Calculations on CsRbPbBrI3 (Imm2) with PBEsol yield a conventional cell volume of 676.7 Å³ and a number of atoms in the cell of 14.
With r2SCAN, we obtain for ZnGaPS (Pmn21) a conventional cell volume (Z = 2) of 159.7 Å³ and a volume per atom of 19.96 Å³.
Calculations on Sr3SbCl3 (Pm-3m) with r2SCAN+rVV10 yield a conventional cell volume (7 atoms) of 244.1 Å³.
Calculations on Fe3GeN (Cmcm) with PBEsol yield a conventional cell volume of 204.4 Å³ and a number of atoms in the cell of 20.
With optB86b-vdW, we obtain for Sr2Ir2GaGe (P4mm) a conventional cell volume of 137.6 Å³ and a number of atoms in the cell of 6.
With LDA, we obtain for Ga4C (Pm-3m) a conventional cell volume (Z = 1) of 76.12 Å³.
With PBEsol, we obtain for MgSc7Rh2Ag6 (I4mm) a conventional cell volume of 586.8 Å³, a number of formula units Z of 2 and a volume per atom of 18.34 Å³.
With r2SCAN, we obtain for Ti5Ir6Zn (Immm) a conventional cell volume of 351.1 Å³ and a number of formula units Z of 2.
Calculations on MgHfAs2 (I41/amd) with r2SCAN yield a conventional cell volume (16 atoms) of 325.8 Å³.
Calculations on Rb2CoSe2 (Ibam) with r2SCAN+rVV10 yield a conventional cell volume of 618.8 Å³, a number of formula units Z of 4 and a volume per atom of 30.94 Å³.
Calculations on Ga4In2N2Sb3As (P1) with r2SCAN yield a conventional cell volume of 270.8 Å³, a number of atoms in the cell of 12 and a volume per atom of 22.57 Å³.
Calculations on LaGaTe3 (P-1) with r2SCAN+rVV10 yield a conventional cell volume of 632.4 Å³ and a number of formula units Z of 4.
With PBEsol, we obtain for Nb2AlC (R-3m) a conventional cell volume (hexagonal axes) of 174.8 Å³, a number of atoms in the cell of 12 and a volume per atom of 14.57 Å³.
Calculations on Pt7Ge (Fm-3m) with SCAN yield a conventional cell volume of 472.8 Å³, a number of atoms in the cell of 32 and a volume per atom of 14.78 Å³.
With r2SCAN, we obtain for mu-Mo6Fe7 a conventional cell volume (hexagonal axes) of 518.3 Å³, a number of atoms in the cell of 39 and a volume per atom of 13.29 Å³.
With SevenNet-l3i5 (machine-learned potential), we obtain for SrHfPd2 (P4/mmm) a conventional cell volume (Z = 1) of 87.56 Å³.